First-principles data

With derived from HSE06, and from the study of self-trapping (r²SCAN+rVV10, with the carrier's self-interaction removed), with any spin-orbit correction, we obtain for monoclinic TlBaCaY(C2O4)4·8H2O (space group C2) a theoretical band gap, with any spin-orbit shift, less the depth of the self-trapped hole's level of 1.80 eV.